First-principles data

Compound & Symmetry & Functional & Energy separation between the spin-up and spin-down valence band maxima [eV] & Opposite-spin conduction band edge above the CBM [eV] \\
\hline
KPuP$_{2}$S$_{7}$ & P2$_{1}$/c & DFT-r2SCAN & 1.05 & 1.10 \\
Fe$_{2}$Ti$_{3}$W(PO$_{4}$)$_{6}$ & P1 & r²SCAN+U & 2.49 & 0.13 \\
C$_{30}$H$_{34}$Co$_{2}$N$_{4}$O$_{8}$ & P-1 & r²SCAN+rVV10 & 0.27 & 0.90 \\
Ba$_{4}$YCo$_{3}$O$_{12}$ & Cm & r²SCAN+U & 0.23 & 0.81 \\
NaCuGaF$_{6}$ & C2/c & r²SCAN+U & 0.54 & 2.35 \\
Rb$_{3}$CrF$_{6}$ & Fm-3m & r²SCAN+U & 2.41 & 0.56 \\
CeYSe$_{3}$ & Cmcm & r²SCAN+rVV10 & 0.51 & 0.11 \\
CuMnCl$_{5}$ & C2/c & r²SCAN+U+rVV10 & 0.81 & 2.78 \\